DFT results

| compound | space group | functional | result | lab value |
|---|---|---|---|---|
| AlMgS₄Ti | Imma, orthorhombic | r²SCAN | modulus of elasticity in shear 25.3 GPa; Young modulus 68.9 GPa; Poisson's ratio (μ) 0.36; D_calc 2.77 g/cm^3; K 83.6 GPa; A^U 4.8 | - |
| O₂Sn₃Sr₉ | P3̄m1, trigonal | r²SCAN | modulus of elasticity in shear 32 GPa; Young modulus 76 GPa | - |
| C12H9EuN2O8 | Cc | r2SCAN+rVV10 | modulus of elasticity in shear 10.2 GPa; Young modulus 26.9 GPa; Poisson's ratio (μ) 0.32; D_calc 2.33 g/cm^3; K 23.5 GPa; A^U 1.8 | - |
| C4H16Ga2MnN4S4 | C2/c | r2SCAN+rVV10 | modulus of elasticity in shear 11.9 GPa; Young modulus 30.5 GPa; Poisson's ratio (μ) 0.28; D_calc 2.26 g/cm^3; K 22.3 GPa; A^U 0.70 | - |
| SrGa2 | P6/mmm | r²SCAN | modulus of elasticity in shear 36.8 GPa; Young modulus 87.8 GPa | - |
| Co₄Fe₃Ge | P4/mmm, tetragonal | r²SCAN | modulus of elasticity in shear 111 GPa; Young modulus 281 GPa; Poisson's ratio (μ) 0.27; D_calc 8.56 g/cm^3; K 201 GPa; A^U 0.53 | - |
| monoclinic silicon pyrophosphate | - | r²SCAN | modulus of elasticity in shear 77.6 GPa; Young modulus 169 GPa; Poisson's ratio (μ) 0.09; D_calc 3.08 g/cm^3; K 68.5 GPa; A^U 0.61 | SiP2O7 (AIII, monoclinic, P21/c): density 3.046 g/cm³ (single crystal, X-ray density, X-ray diffraction) |
| ClInS₂Sn | Pnma, orthorhombic | r2SCAN+rVV10 | modulus of elasticity in shear 14 GPa; Young modulus 36 GPa | - |
| GaPd₄Sc₂Sn | R3̄m, rhombohedral | r²SCAN | modulus of elasticity in shear 31.9 GPa; Young modulus 88.9 GPa; Poisson's ratio (μ) 0.39; D_calc 8.75 g/cm^3; K 138 GPa; A^U 2.6 | - |
| Ag₃As₆Si₅ | I4̄3m, cubic | r2SCAN+rVV10 | modulus of elasticity in shear 37 GPa; Young modulus 96 GPa | - |
| VOF3 | Pc | r2SCAN+rVV10 | modulus of elasticity in shear 14.7 GPa; Young modulus 36.3 GPa; Poisson's ratio (μ) 0.23; D_calc 3.37 g/cm^3; K 21.6 GPa; A^U 1.6 | VOF3 (phase not stated): density 2.459 g/cm³ (293 K, pycnometry) |
| DyRbS₂ | R3̄m, rhombohedral | r2SCAN+rVV10 | modulus of elasticity in shear 31.0 GPa; Young modulus 76.9 GPa; Poisson's ratio (μ) 0.24; D_calc 4.83 g/cm^3; K 49.6 GPa; A^U 0.59 | - |
| N₆WZr₃ | Cmc2₁, orthorhombic | r²SCAN | modulus of elasticity in shear 81.1 GPa; Young modulus 213 GPa; Poisson's ratio (μ) 0.31; D_calc 7.20 g/cm^3; K 185 GPa; A^U 1.0 | - |
| ordered BaPt₂In₀.₅Ga₁.₅ | P4̄m2, tetragonal | r²SCAN | modulus of elasticity in shear 16.6 GPa; Young modulus 46.8 GPa; Poisson's ratio (μ) 0.41; D_calc 10.5 g/cm^3; K 90.8 GPa; A^U 5.0 | - |
| CN₄Ta₅ | P6̄m2, hexagonal | r²SCAN | modulus of elasticity in shear 243 GPa; Young modulus 592 GPa | - |
| N₈Sc₃Ti₅ | R3̄m, rhombohedral | r2SCAN+rVV10 | modulus of elasticity in shear 197 GPa; Young modulus 475 GPa | - |
| La₂Mn₂O₃Se₂ | I4/mmm, tetragonal | r²SCAN | modulus of elasticity in shear 44.7 GPa; Young modulus 114 GPa; Poisson's ratio (μ) 0.27; D_calc 6.09 g/cm^3; K 77.3 GPa; A^U 0.54 | - |
| Mg₁₂Nd | I4/mmm, tetragonal | r²SCAN | modulus of elasticity in shear 31.6 GPa; Young modulus 75.3 GPa; Poisson's ratio (μ) 0.19; D_calc 2.33 g/cm^3; K 40.8 GPa; A^U 0.16 | - |
| Cs₄P₂PdS₈ | P1̄, triclinic | r2SCAN+rVV10 | modulus of elasticity in shear 8.6 GPa; Young modulus 21.9 GPa; Poisson's ratio (μ) 0.27; D_calc 3.54 g/cm^3; K 15.0 GPa; A^U 1.2 | - |
| Au₂La₃N | Cmcm, orthorhombic | r²SCAN | modulus of elasticity in shear 15.5 GPa; Young modulus 43.2 GPa; Poisson's ratio (μ) 0.39; D_calc 8.72 g/cm^3; K 65.3 GPa; A^U 3.1 | - |
| Ba7Ag(BO3)6 | P-1 | r²SCAN | modulus of elasticity in shear 25.6 GPa; Young modulus 67.5 GPa; Poisson's ratio (μ) 0.32; D_calc 4.92 g/cm^3; K 59.3 GPa; A^U 0.54 | - |
| CoLaN | P4₂/mmc, tetragonal | r²SCAN | modulus of elasticity in shear 55.9 GPa; Young modulus 147 GPa; Poisson's ratio (μ) 0.31; D_calc 7.05 g/cm^3; K 129 GPa; A^U 1.3 | - |
| Cs₄Se₄V | P4₂/nmc, tetragonal | r²SCAN | modulus of elasticity in shear 5 GPa; Young modulus 14 GPa | - |
| KNaSe₃ | Cmc2₁, orthorhombic | r²SCAN | modulus of elasticity in shear 9 GPa; Young modulus 23 GPa | - |